r2SCAN gives intermetallic Gd₃Co₃Ga [No. 63] a magnetic moment per formula unit of 18.88 μB.

PBEsol gives TaCo2Cu [P3m1] (remark: another spin order may be lower) a net moment per formula unit of 2.86 μB.

r²SCAN+U predicts that Ba₂CuScO₄ (barium copper scandium oxide) [No. 123] has a total spin moment of 0.00 μB per formula unit.

r²SCAN+rVV10 gives InAlS₂ (indium aluminum sulfide) [No. 140] a total magnetic moment of 0.00 μB/formula unit.

r2SCAN predicts that YUAsTe₂ [No. 63] has a total magnetization of 0.00 μB per formula unit.

r2SCAN predicts that CrVO₄ (chromium vanadium oxide) [No. 12] (remark: other calculations of this phase find no net moment) has a magnetic moment of 3.0 μB per formula unit.

r²SCAN+rVV10 predicts that NaGeSi₂As₃ [No. 12] has a magnetic moment of 0.00 μB/formula unit.

PBE gives LiPbF3 [Pm-3m] a magnetic moment per formula unit of 0.00 μB.

r²SCAN+rVV10 predicts that FeBSe₃ [No. 2] has a net moment of 0.00 μB/formula unit.

LDA predicts that intermetallic Mo₃Co [No. 223] has a total spin moment of 0.96 μB/formula unit.

LDA+U predicts that Li2NiW2O8 [P-1] (remark: other calculations of this phase find no net moment) has a total magnetization per formula unit of 2.00 Bohr magnetons.

HSEsol predicts that HgNi3SbO8 [R-3m] (remark: the magnetic order is undecided) has a net magnetic moment of 1.00 μB per formula unit.

PBE gives intermetallic Nb₃Cr₈Al [No. 160] a magnetic moment per formula unit of 0.00 μB.

r²SCAN+rVV10 gives TeO₃ [No. 204] a net moment per formula unit of 0.00 μB.

HSE06 predicts that Sc(CN₂)F [No. 15] has a total spin moment per formula unit of 0.00 μB.

r²SCAN+rVV10 predicts that Ag₃GeS₄ [No. 121] has a magnetic moment of 0.00 μB/formula unit.